Calculated properties

Calculations on orthorhombic VW3 [Immm] with MACE-MPA-0 (machine-learned potential) yield a lowest zone-centre optic mode frequency (negative when imaginary) of 154.8 1/cm.
With r2SCAN+rVV10, we obtain for monoclinic Pt2RhTe6 [C2/m] a reflectivity for light of wavelength 450 nm of 47 %, a reflectivity for light of wavelength 550 nm of 48 %, a reflectivity for light of wavelength 633 nm of 47 % and a reflectivity for light of wavelength 650 nm of 47 %.
Calculations on K3Pa3PuTe8 [R-3m] with r2SCAN+rVV10 yield a first-neighbor distance r(Pa–Te) of 3.11 Å, a first-neighbor distance r(Pu–Te) of 3.18 Å and a first-neighbor distance r(K–Te) of 3.47 Å.
Calculations on orthorhombic Ti2Ni3Rh3 [Pmmm] with r2SCAN + spin-orbit coupling yield a titanium orbital moment m_orb for S ∥ a of -0.004 μB.
With DFT-r2SCAN, we obtain for monoclinic Sr3CuRhO6(010) [C2/c] (top layer Sr2O2, then Sr, from the bulk band edges) an E_vac − E_CBM of 2.6 eV.
Calculations on La2Ru3RhGe4 [P-4m2] with DFT-r2SCAN yield a lightness (L*) of 74, an a* of -3, a CIELAB yellow-blue coordinate b* of 8 and a C*_ab of 9.
Calculations on conduction electrons in monoclinic CaP2N4 [Cc] with HSE06 + spin-orbit coupling yield a S at carrier concentration 1e+18 cm⁻³ and T = 900 K of -750 μV/K, a S at carrier concentration 1e+19 cm⁻³ and T = 900 K of -552 μV/K, a S at carrier concentration 1e+20 cm⁻³ and T = 900 K of -358 μV/K and a S at carrier concentration 1e+21 cm⁻³ and T = 900 K of -180 μV/K.
With DFT-r2SCAN, we obtain for Sr4SSe3 [Cmmm] (remark: doubtful) an electron effective mass of 0.40 m_e.
Calculations on Pb4IF7 [Cmcm] with r2SCAN shifted to the HSE06 gap yield a photon energy hν at the 1 per micron onset of direct absorption of 4.29 eV, a calculated optical absorption onset relative to E_g of 0.37 eV, a photon energy hν at the 10 per micron onset of direct absorption of 4.53 eV, an α_dir(589 nm) of 0.00 per μm and an ideal solar cell efficiency for a 0.5 μm thick absorber with direct absorption only of 0.0 %.
With DFT-r2SCAN, we obtain for monoclinic K8Zn4Ge4O15(O2) [P2_1] an E_form of -1.8 eV atom⁻¹.
Calculations on orthorhombic CaPdO3 [Cmcm] with DFT-PBEsol yield a G_VRH of 75.97 GPa, an E_VRH of 196.2 GPa, a ν_VRH of 0.291, a v_L (polycrystal) of 6.667 km s⁻¹, an isotropic aggregate V_S of 3.620 km s⁻¹ and an elastic Debye temperature θ_D of 538.4 K.
Calculations on Ni3Pb2S2 [R-3m] with DFT-r2SCAN yield a resistivity × MFP, worst axis of 41.8 ×10⁻¹⁶ Ω m².
Calculations on monolayer MgI2 stacked on monolayer MoSSe with r2SCAN+rVV10 yield a binding energy E_b of 12.3 meV/Å^2, a vertical distance between the layers of 3.71 Å and an interface dipole potential step of -0.0894 eV.
With r2SCAN+rVV10, we obtain for amorphous P15S30Si5Te50 (remark: a learned potential made the glass; the alloy has partly unmixed) a harmonic vibrational heat capacity per unit mass at 100 K of 0.204 J/g·K, a harmonic vibrational heat capacity per unit mass at 150 K of 0.241 J/g·K, a harmonic vibrational heat capacity per unit mass at 200 K of 0.263 J/g·K, a harmonic vibrational heat capacity per unit mass at 250 K of 0.277 J/g·K, a harmonic vibrational heat capacity per unit mass at 300 K of 0.286 J/g·K and a harmonic vibrational heat capacity per unit mass at 400 K of 0.297 J/g·K.
With DFT-HSE06, we obtain for MgNiZrTi3O10 [P-1] a net magnetization of 0.0 Bohr magnetons per atom.
Calculations on monoclinic Ba2Pd6InBi [C2/m] with DFT-r2SCAN yield a calculated E_g^SOC of 0.00 eV.
With r2SCAN+rVV10, we obtain for hexagonal SrAs [P-62m] (absolute temperature 600 K) a phonon frequency below which 50% of the heat is carried of 57 1/cm and a phonon frequency below which 90% of the heat is carried of 115 1/cm.
With r2SCAN+rVV10, we obtain for hexagonal Ba4Ge3S9Cl2(10-10) [P6_3] (top layer S (out of BaS), then half a layer of Cl, Ba (out of BaS) and S) a surface energy of 0.4 J m⁻².
Calculations on tetragonal Sr3Zn2In [P4/mmm] with DFT-r2SCAN (remark: metallic, and in good metals electrons carry most of the heat) yield a B/G of 1.52, a P-wave velocity V_P of 3.45 km s⁻¹, a shear wave velocity of 2.04 km s⁻¹, an average sound velocity of 2.26 km s⁻¹, a Debye temperature T_D of 215 K and a κ_ph,min of 0.43 W/(m·K).
Calculations on orthorhombic Th2B2C3 [Pnnm] with DFT-r2SCAN yield a Drude plasma frequency of 2.84 eV, a Fermi velocity v_F (rms) of 4.85 ×10⁵ m/s, a λ × ρ_0 of 31.7 ×10⁻¹⁶ Ω m², a lowest Drude plasma frequency of 1.35 eV, a maximum Drude plasma frequency of 4.04 eV and a product of bulk resistivity and mean free path (ρ_0λ) along the optimal axis of 16.9 ×10⁻¹⁶ Ω m².
With DFT-r2SCAN, we obtain for orthorhombic Th2O(PO4)2 [Cmce] a B/G of 3.65, a P-wave velocity V_P of 5.92 km s⁻¹, a shear wave velocity of 2.66 km s⁻¹, an average sound velocity of 3.00 km s⁻¹, a Debye temperature T_D of 349 K and a κ_ph,min of 0.96 W/(m·K).
Calculations on monoclinic Fe3Si4(20-1) [C2/m] (top layer Si, then Si and Fe) with DFT-r2SCAN yield a surface energy of 1.5 J m⁻².
With r2SCAN+rVV10, we obtain for Ce2SiI2 [P-3m1] a calculated band gap of 0.0 eV.
With DFT-r2SCAN, we obtain for monoclinic Cu2ZnSiTeS3 [Cm] (absolute temperature 300 K) a single-grain lattice thermal conductivity κ_l (a axis, 100 nm grain) of 2.6 W/(m·K), a lattice thermal conductivity along the b axis within a single 100 nm grain of 2.3 W/(m·K) and a κ_L along c in a single 100 nm grain of 2.4 W/(m·K).